DFT results

Sc2Pd2Au (P4/mbm); r²SCAN; lightness (L*) 72; CIELAB a* 3; CIE b* 1; colour coordinate C* (CIELAB) 4
V3PtN (Pm-3m); r²SCAN; G-modulus 145 GPa; Young modulus 359 GPa; negative ratio of transverse to axial strain 0.24; mass per unit volume 9.82 g/cc; B 226 GPa; elastic anisotropy (universal index) 0.08
monoclinic Mg3Te2Se (Cc); r2SCAN and r2SCAN+rVV10; index of refraction (polarization at polar angle 59° from z, azimuth 0° from x) 2.186; refractive index for polarisation parallel to the b-axis 2.187; index of refraction (polarization at polar angle 31° from z, azimuth 180° from x) 2.189
rhombohedral Al5N2P2As (R3m), under uniaxial strain of -1% in the [1-100] direction; r2SCAN+rVV10; density of states within about 0.2 eV of the Fermi energy 0.033 states/eV per atom; energy difference ΔE with respect to the unstrained lattice 0.660 meV per atom; σ (uniaxial, tension positive) -1.305 GPa
monoclinic CsRhMo2O8 (C2/m); r²SCAN; hole effective mass along the b axis 1.0 m_e; effective mass of holes at 3° to the a-axis 30 m_e
tetragonal InGa2AsSb2 (I-4m2); PET-MAD-S 1.6 (machine-learned potential); formation enthalpy -0.25 eV per atom
Ba5Zn4In (P4/mmm); r²SCAN; volume 34.8 Å3/atom
orthorhombic Sc2Ni2Zn (Immm), -1.5% biaxial strain parallel to (010); r²SCAN; maximum first-shell Zn–neighbour separation r_max 2.466 Å; out-of-plane strain ε_⊥ for the (010) orientation 1.315 %